B1 Ga1 Mn1 [Cmmm] was studied in r²SCAN (remark: With all its spins parallel, the crystal lies 8.3 meV per spin above this order in r2SCAN, which is far less than in the model. So its spins don't follow the model, and none of these values can be relied on), where its AFM–PM transition temperature TN equals 806 K, its TMF equals 1250 K, its ΘCW equals 1070 K and its spin-wave bandwidth equals 475 meV. Within r²SCAN, BaIrAgGe [P4/nmm] is found to have a real permittivity ε′ at 633 nm of -1.3 and a dielectric loss factor ε″ at 633 nm wavelength of 15. Within r2SCAN and r2SCAN+rVV10, ordered CdTe0.75S0.25 [Pmm2] (remark: signs depend on the cell's orientation) is found to have an electronic part of the linear electro-optic coefficient r42 of 4.15 pm/V, an electronic part of the linear electro-optic coefficient r23 of 4.09 pm/V, an electronic part of the linear electro-optic coefficient r51 of -3.71 pm/V, an electronic part of the linear electro-optic coefficient r13 of -3.68 pm/V and an electronic part of the linear electro-optic coefficient r33 of 0.14 pm/V. Within r2SCAN+U, MnAlO3 [P-1] (at 300 K) is found to have a cubic anharmonicity of the forces at classical thermal amplitudes as a percentage of the harmonic term of 13, a Γ_4ph as a percentage of Γ_total for heat-carrying phonons of 4 and a coherences' conductivity κC as a percentage of total lattice thermal conductivity of 2. Ag1 S3 Ta1 [Cmcm] was studied in r²SCAN, where its Ag-site Vzz equals -15.9 ×10²¹ V/m², its asymmetry parameter η of the Ag EFG tensor equals 0.22, its Ta-site Vzz equals 8.39 ×10²¹ V/m², its asymmetry parameter η of the Ta EFG tensor equals 0.57, its magnitude of e²qQ/h at the Ta site equals 643 MHz and its highest zero-field quadrupole resonance frequency of the Ta nuclei equals 133 MHz. Within r²SCAN, Cd3 Pb2 S6 Sn1 [P3m1] is found to have a lowest photon energy hν with α ≥ 10 μm⁻¹ of 1.632 eV, a spectral reflectance at 589 nm of 39.74 %, a real refractive index (589 nm) of 4.134, an optical extinction coefficient at a wavelength of 589 nm of 1.041, a real refractive index (193 nm) of 1.212 and an optical extinction coefficient at a wavelength of 193 nm of 1.739. U2Co3Ge [P63/mmc] was studied in r²SCAN, where its shear elastic modulus equals 71 GPa. Within r²SCAN, Rh1 Sr2 Zn1 [P2_1/m] is found to have a shortest Rh nearest-neighbor distance of 2.508 Å. Within r²SCAN, Al1 Hf1 Zr2 [P4/mmm] is found to have a volume per atom of 21.3 A^3/atom. Within r2SCAN+DMFT at 600 K with U = 4.2 eV, paramagnetic, O7 Ru2 Sr3 [I4/mmm] (u: 4.2, double counting: following, bands: r2scan, kelvin: 600) is found to have a computed paramagnetic-phase band gap from dynamical mean-field theory of 0.0 eV, a largest long-lived local moment along one axis in paramagnetic DMFT of 1.11 μ_B and a highest DMFT-calculated instantaneous local moment along the quantization axis of 1.79 μ_B. Within r2SCAN+rVV10, the 121Sb Mössbauer effect in H1 K2 Sb1 Zn1 [P2_1/m] is found to have a δIS (Sb, rel. to InSb) of 1.14 mm/s, a nuclear quadrupole coupling constant of antimony of -4.91 mm/s, a Sb-site Vzz of 11.2 ×10²¹ V/m² and an asymmetry parameter η of the Sb EFG tensor of 0.41. Within HSE06 + spin-orbit coupling, Ag2 Ge1 Hg1 S2 Te2 [C2] is found to have an undoped thermopower at 600 K with ∇T along the direction of best electrical conduction of -388 uV/K, an undoped thermopower at 900 K with ∇T along the direction of best electrical conduction of -277 uV/K, an undoped Seebeck coefficient along the second-best conducting direction at 600 K of -404 uV/K, an undoped Seebeck coefficient along the second-best conducting direction at 900 K of -294 uV/K, a S (undoped, third-best conducting axis, 600 K) of -496 uV/K and a S (undoped, third-best conducting axis, 900 K) of -335 uV/K. CaCo2ZnGe2 [P-3m1] was studied in r²SCAN, where its worst-axis ρ0λ equals 54.3 ×10⁻¹⁶ Ω m² and its transport spin polarization equals 51 %. Within r2SCAN+rVV10, Ti2Mo [I4/mmm] is found to have a near-Fermi-level density of states (DOS, window half-width ≈ 0.2 eV) of 1.547 states/eV per atom and a Fermi velocity averaged over the Fermi surface of 2.751 10⁵ m/s. Fe1 Na1 O4 Pb1 [Pmc2_1] was studied in HSE, where its maximum magnitude of the atomic-sphere moment μ(Fe) equals 4.05 μ_B. Within GGA-PBEsol, Pb4 Sn1 Te5 [R-3m] is found to have a lowest Γ-point phonon frequency excluding acoustic modes (imaginary reported as negative) of 32.87 cm-1. Bi1 Na1 Te2 [Fd-3m] (temperature: 600, bands: hse06, carriers: holes, doping: 19) was studied in perturbation theory (r2SCAN), where its high-frequency dielectric constant used as input to AMSET equals 12.0. Within GGA-PBEsol, BaSr3Zn4In4 [Pm] is found to have a vL (polycrystal) of 3.460 km/s, a polycrystalline shear wave velocity of 1.974 km/s and a Debye characteristic temperature from elastic data of 219.7 K. Ca3 In4 Mg2 [C2/m] was studied in r²SCAN, where its bulk modulus B0 equals 39 GPa. In1 Li1 Pd1 Ti1 [F-43m] (temperature: 600, bands: hse06, carriers: holes, doping: 19) was studied in derived from AMSET without the carriers' screening of phonons (r2SCAN's bands fitted to HSE06's, with spin-orbit coupling), and from the phonons' Boltzmann equation (r2SCAN), where its peak p-type ZT at 600 K with the lattice thermal conductivity scaled from 300 K equals 1.02. Bi2 La1 Rh3 [P2_1/m] was studied in r²SCAN, where its real permittivity ε′ at 633 nm equals -0.67 and its dielectric loss factor ε″ at 633 nm wavelength equals 15. Within r²SCAN, Hf1 La2 O5 [C2/c] is found to have a cohesive energy with SOC of 7.24 eV per atom. Within r²SCAN, Sr2Pd3CuSb4 [P-4m2] is found to have a computed Eg of 0.00 eV. Ba1 Cu1 Ir1 O6 [C2] was studied in r²SCAN, where its elastic constant C11 equals 142 GPa, its elastic constant C12 equals 70.1 GPa, its elastic constant C13 equals 55.9 GPa, its elastic constant C22 equals 155 GPa, its elastic constant C23 equals 50.3 GPa and its elastic constant C33 equals 98.0 GPa.